{"compound": "CdNa2Ge2S6", "space_group": "No. 9", "method": "DFT-HSE06", "unit cell volume (44 atoms) [Å³]": 1082, "volume per atom [Å³]": 24.60}
{"compound": "VNbN2", "space_group": "No. 187", "method": "vdW-DF", "volume of the unit cell [Å³]": 40.77, "number of atoms in the cell": 4}
{"compound": "bcc In", "method": "DFT (LDA)", "conventional cell volume [Å³]": 49.57, "number of atoms in the cell": 2}
{"compound": "Ni4Ir", "space_group": "No. 139", "method": "SevenNet-l3i5 (machine-learned potential)", "volume of the conventional unit cell [Å³]": 117.6, "number of formula units Z": 2}
{"compound": "Bi5Se5S2", "space_group": "No. 12", "method": "r2SCAN+rVV10", "volume of the unit cell (24 atoms) [Å³]": 671.3, "volume per atom [Å³]": 27.97}
{"compound": "Co2Pt5Ir3Si5", "space_group": "R3m", "method": "PET-OMat-S (machine-learned potential)", "unit cell volume (hexagonal axes) [Å³]": 714.8, "number of formula units Z": 3}
{"compound": "B2 AlRh", "space_group": "No. 221", "method": "MACE-MPA-0 (machine-learned potential)", "volume of the unit cell [Å³]": 27.03, "number of formula units Z": 1}
{"compound": "Sn3CdAt8", "space_group": "No. 6", "method": "r2SCAN+rVV10", "volume of the conventional unit cell [Å³]": 502.1, "number of atoms in the cell": 12}
{"compound": "CsO", "space_group": "No. 64", "method": "r2SCAN+D4", "cell volume V (16 atoms) [Å³]": 416.4}
{"compound": "Rh2SmB2C", "space_group": "No. 139", "method": "PET-OMat-S (machine-learned potential)", "unit cell volume (12 atoms) [Å³]": 151.4}
{"compound": "Ag2BaS2", "space_group": "No. 166", "method": "r2SCAN+rVV10", "cell volume V (hexagonal axes, 15 atoms) [Å³]": 372.3}
{"compound": "Ba2CuSeO6", "space_group": "Fm-3m", "method": "DFT-PBEsol", "unit cell volume [Å³]": 496.0, "number of formula units Z": 4}